Formula & Symmetry & Case & Functional & Remark & Result & measured \\
\hline
V$_{4}$O$_{7}$F$_{5}$ & #1 & - & r2SCAN+U & - & ΔE$_{hull}$ 40 meV/atom; density 3.48 g cm⁻³ & - \\
Ti4ZnSnN2 & P-6m2 & - & r2SCAN & - & partial DOS of Ti 3d states at E$_{F}$ per eV and Ti atom 0.92; partial DOS of Zn 3d states at E$_{F}$ per eV and Zn atom 0.020; partial DOS of Sn 5s states at E$_{F}$ per eV and Sn atom 0.034; partial DOS of Sn 5p states at E$_{F}$ per eV and Sn atom 0.23; partial DOS of N 2p states at E$_{F}$ per eV and N atom 0.052 & - \\
C13H10O3 & P-1 & - & r2SCAN+rVV10 & - & conduction-band density-of-states effective mass 11 m₀; electron effective density of states (Nc) at 300 K 9.5e+20 per cm³; ΔE to next CB 0.01 eV; hole eff. mass 8.2 m₀; hole DOS mass m$_{dh}$ 12 m₀; valence-band effective DOS at 300 K 9.9e+20 per cm³ & - \\
Bi$_{4}$Ni$_{4}$Ti$_{3}$ & #121 & - & r2SCAN & - & average Bader volume per Ti atom 11.5 Å^3; average Bader volume per Ni atom 16.7 Å^3; average Bader volume per Bi atom 28.6 Å^3 & - \\
Cs2Li3I5 & C2/m & - & r2SCAN+rVV10 & - & formation enthalpy -1.54 eV/atom & - \\
CaSn$_{3}$O$_{13}$P$_{3}$ & #11 & - & HSE06 & - & calculated energy band gap 0.00 eV & - \\
InAuHf$_{4}$C$_{2}$ & #187 & - & r2SCAN & - & optical dielectric constant (real part, 633 nm) 1.6; optical dielectric constant (imaginary part, 633 nm) 14 & - \\
CsClO$_{3}$ & #160 & - & r2SCAN & - & ab-plane effective electron mass 1.8 m₀; electron effective mass m$_{e}$* along the c direction 1.3 m₀ & - \\
V4AgAlC2 & P-6m2 & - & HISS & - & calculated energy band gap 0.00 eV & - \\
Ag$_{2}$GeSTe$_{2}$ & #8 & substitutional zinc on the silver site (Zn$_\text{Ag}$), substituted fraction x = 1/12 & r2SCAN & - & a-axis lattice constant 7.301 Å; b lattice parameter 13.14 Å; lattice constant c 6.922 Å; average bond length at the dopant site (4 nearest neighbors) 2.586 Å; atomic volume change ΔΩ/Ω$_{0}$ -1.241 % & - \\
CrHg$_{3}$O$_{4}$S$_{2}$ & #14 & - & r2SCAN & - & S 3p orbital occupancy per atom 4.8; normalized first moment of the occupied S 3p projected density of states about the VBM -2.48 eV & - \\
junction between In$_{0.25}$Al$_{0.375}$Ga$_{0.375}$As and Al$_{x}$Ga$_{1-x}$As (x = 0.0625) on GaAs(001) & - & - & HSE06 + spin-orbit coupling & - & conduction-band edge of Al$_{0.0625}$Ga$_{0.9375}$As above that of In$_{0.25}$Al$_{0.375}$Ga$_{0.375}$As -0.0745 eV; valence-band edge of In$_{0.25}$Al$_{0.375}$Ga$_{0.375}$As above that of Al$_{0.0625}$Ga$_{0.9375}$As -0.0688 eV; calculated energy gap of In$_{0.25}$Al$_{0.375}$Ga$_{0.375}$As 1.52 eV; calculated energy gap of Al$_{0.0625}$Ga$_{0.9375}$As 1.37 eV & - \\
P4$_{3}$2$_{1}$2 ZnP$_{2}$(001)/Cmc2$_{1}$ Cs$_{2}$S$_{3}$(010) interface & - & - & r2SCAN+rVV10 with HSE06 band edges & - & valence-band edge of ZnP$_{2}$ above that of Cs$_{2}$S$_{3}$ 0.99 eV; conduction-band edge of ZnP$_{2}$ above that of Cs$_{2}$S$_{3}$ 0.69 eV & - \\
ZnCoRhTa & #216 & - & LDA & - & N(E) within ~0.2 eV of E$_{F}$ 0.887 states/eV per atom; average band velocity magnitude at E$_{F}$ 2.506 10⁵ m/s; largest on-site spin moment 0.000 μB & - \\
Zn$_{4}$MoTi$_{5}$ & #123 & - & HSE06 & - & calculated energy band gap 0.00 eV & - \\
LaAu4In3 & R-3m & - & r2SCAN & - & average Bader charge of La 1.70 e; average Bader charge of Au -0.90 e; average Bader charge of In 0.63 e & - \\
α-Al2O3 & R-3c & Sn on Al's site & HSE06 & - & metastable charge-state transition level (0/1+) referenced to the VBM 5.94 eV; metastable charge-state transition level (0/1+) under the CBM 2.16 eV; metastable charge-state transition level (1−/0) referenced to the VBM 5.70 eV; metastable charge-state transition level (1−/0) under the CBM 2.40 eV & - \\
AlBaGeF & #129 & hole carriers & r2SCAN + spin-orbit coupling & The undoped crystal's own electrons and holes change the coefficient by 10 μV/K or more up to 10²⁰ per cm³ at 300 K, up to 10²¹ at 600 K and up to 10²¹ at 900 K, and the second set's often at heavier doping and lower temperature too. Those values hang on the overlap, and on giving electrons and holes the same relaxation time. r2SCAN can close a real gap. HSE06 gives these bands no gap & 600 K Seebeck coefficient when doped to 1e+18 carriers per cubic centimeter 33 μV/K; 600 K Seebeck coefficient when doped to 1e+19 carriers per cubic centimeter 34 μV/K; 600 K Seebeck coefficient when doped to 1e+20 carriers per cubic centimeter 40 μV/K; 600 K Seebeck coefficient when doped to 1e+21 carriers per cubic centimeter 36 μV/K & - \\
CdAgCsTe$_{2}$ & #119 & - & PBEsol & - & k at 193 nm 1.971 & - \\
Bi$_{2}$SmO$_{4}$Cl & #123 & at a temperature of 600 K & r2SCAN & - & size of cubic forces relative to harmonic forces in per cent for classical thermal motion 21; four-phonon scattering as a percentage of all scattering of heat-carrying phonons 16; percentage contribution of tunneling to thermal conductivity 11 & - \\
ordered CsLaS$_{0.5}$Se$_{1.5}$ & #156 & - & SevenNet-l3i5 (machine-learned potential) & without LO-TO splitting & highest phonon wavenumber at q = 0 (without LO–TO splitting) 202 cm^-1 & - \\
B3 AlP & - & +3% [110]/[001] shear strain & LDA & - & calculated energy band gap 1.32 eV & unstrained AlP (F-43m): band gap = 2.45 eV (300 K) \\
Mg3Ag4 & I4/mmm & (101) surface, ending in half a plane of Mg over Mg and Ag & r2SCAN & - & workfunction 3.68 eV & - \\
Zn$_{9}$Sc$_{2}$Y & #166 & - & r2SCAN & - & formation enthalpy -0.38 eV/atom & - \\
AlGaZnS$_{4}$ & #82 & - & r2SCAN & - & frequency of the highest phonon mode 481 cm^-1; zone-center wavenumber ν$_{LO}$ of the highest longitudinal mode 481 cm^-1; average phonon frequency ⟨ω⟩ 248 cm^-1; equivalent Debye temperature for the first phonon frequency moment 476 K; width of the largest phonon bandgap 42 cm^-1; vibrational zero-point energy 46.2 meV/atom & - \\
Nd$_{3}$B$_{2}$N$_{4}$ & #71 & - & r2SCAN & - & electronic DOS at the Fermi energy 0.11 per eV per atom & - \\
Ni$_{2}$LaSi (100) surface & #63 & without spin polarization & r2SCAN & - & E$_{surf}$ 1.37 J/m2 & - \\
HfBaAs$_{2}$O$_{8}$ & #12 & - & DD-r2SCANH & - & calculated energy band gap 7.98 eV & - \\
Pt$_{4}$Mg$_{7}$Y$_{3}$ & #12 & - & r2SCAN & - & formation enthalpy -0.78 eV/atom & - \\
VS & #225 & - & vdW-DF-cx & not the ground state; doubtful: it includes the strain energy of another functional's geometry & energy relative to the Pnma phase 476.4 meV/atom & - \\
AcCu2GaS4 & I222 & - & r2SCAN shifted to the HSE06 gap & - & long-wavelength limit of the optical refractive index n$_{∞}$ 2.58; clamped-ion dielectric permittivity ε(∞) 6.64; real refractive index (589 nm) 2.78; long-wavelength Δn 0.075; Δn at 589 nm 0.097; energy at which direct absorption first reaches 1 per micrometre 2.49 eV & - \\
K$_{2}$Mg(SO$_{4}$)$_{2}$·2H$_{2}$O & #2 & - & r2SCAN & - & ΔE$_{hull}$ 6 meV/atom; cohesive energy of the solid 4.24 eV/atom; density 2.53 g cm⁻³ & - \\